When Na3CO2I3 in R-3c, #167 is calculated with PBE, the conventional cell volume (hexagonal axes) is 2016 Å³ and the number of formula units Z is 6.
When Au3ZnGa2 in P4/mmm, #123 is calculated with MACE-MPA-0 (machine-learned potential), the unit cell volume is 104.2 Å³ and the number of atoms in the cell is 6.